First-principles data

When NaLi2N9 (C2/m) is calculated with SevenNet-l3i5 (machine-learned potential), the volume of the unit cell (Z = 2) is 302.6 Å³.
When Cm3AsSe2 (Immm) is calculated with r²SCAN+rVV10, the conventional cell volume (12 atoms) is 302.4 Å³.
We ran MACE-MPA-0 (machine-learned potential) on H2TaNbO6 (R3) and found that its cell volume (hexagonal axes) is 278.9 Å³ and its number of formula units Z is 3.
We ran r²SCAN+rVV10 on beryllium antimonide (P42/nmc) and found that its unit cell volume is 753.6 Å³ and its number of formula units Z is 8.
When Ca2ZnGe3 (P63/mmc) is calculated with DFT (r2SCAN), the cell volume is 266.8 Å³ and the number of formula units Z is 2.
When MgSn2ZnO4 (P4/nmm) is calculated with PBE+D3(BJ), the conventional cell volume (16 atoms) is 235.0 Å³ and the volume per atom is 14.69 Å³.
When KRbI2O6 (Pm) is calculated with mBEEF, the conventional cell volume is 190.4 Å³ and the number of formula units Z is 1.
When BaMgSnBi (I4/mmm) is calculated with r²SCAN+rVV10, the unit-cell volume is 534.6 Å³ and the number of formula units Z is 4.
When GaAlO3 (R3c) is calculated with PET-OMAD-S+D3(BJ) (machine-learned potential), the volume of the unit cell (hexagonal axes, 30 atoms) is 269.4 Å³.
We ran DFT-PBEsol on AgCu5Sb2 (Amm2) (remark: doubtful: it relaxed to a cell whose proportions differ from the given one's by over 8%) and found that its unit cell volume (Z = 2) is 241.8 Å³.
We ran DFT (r2SCAN) on Ni3Zn4Ge4 (P-43m) and found that its unit cell volume (11 atoms) is 167.5 Å³.
When Cr5Al (Cmmm) is calculated with DFT (r2SCAN) (remark: doubtful), the cell volume (Z = 2) is 159.7 Å³ and the volume per atom is 13.31 Å³.
We ran DFT (r2SCAN) on YSn3 (Fm-3m) and found that its volume of the conventional unit cell is 440.5 Å³ and its number of formula units Z is 4.
We ran DFT (r2SCAN) on GaNb4Se8 (F-43m) and found that its cell volume V (52 atoms) is 1155 Å³.
We ran r²SCAN+rVV10 on C2H6SeSCl2 (P21) and found that its unit cell volume is 331.0 Å³ and its number of formula units Z is 2.
We ran r²SCAN+U on Cs2HgTiO4 (P21/m) and found that its volume of the unit cell is 320.8 Å³, its number of formula units Z is 2 and its volume per atom is 20.05 Å³.